At the GGA-PBE level, Ga4Sb3As (P-43m) shows a unit cell volume (8 atoms) of 227.2 Å³.